r²SCAN+rVV10 gives MnInAlTe<sub>4</sub> (I-4, no. 82) a rigidity modulus of 15.1 GPa, an E of 38.7 GPa, a Poisson ratio (ν) of 0.28, a theoretical density of 5.06 g/cc, an inverse volume compressibility of 29.8 GPa and an elastic anisotropy index Aᵁ of 1.0.

HSE06 hybrid DFT predicts that Na16In4GeTe12 (I23) has a cell volume per atom of 30.5 Å³ per atom.